Simulation summary

| Crystal | Space group | Theory | Remark | Result |
|---|---|---|---|---|
| V₃SnO₈ | Cm, No. 8 | r2SCAN+U and HSE06 | signs depend on the cell's orientation | piezoelectric stress coefficient e31 -0.48 C/m²; piezoelectric stress coefficient e32 -0.73 C/m²; piezoelectric stress coefficient e33 -0.80 C/m²; piezoelectric stress coefficient e35 0.01 C/m² |
| Sn₆Ir₄Ca | I4̄2m, No. 121 | r2SCAN | - | interband imaginary permittivity ε″ at 3 eV 20; interband imaginary permittivity ε″ at 5 eV 11 |